We ran r²SCAN on alpha-potassium erbium tungstate and found that its rms displacement at 298 K (K, a) is 0.124 Å, its rms displacement at 298 K (K, b) is 0.115 Å, its rms displacement at 298 K (K, c) is 0.126 Å, its rms displacement at 298 K (Er, a) is 0.084 Å, its rms displacement at 298 K (Er, b) is 0.063 Å and its rms displacement at 298 K (Er, c) is 0.068 Å.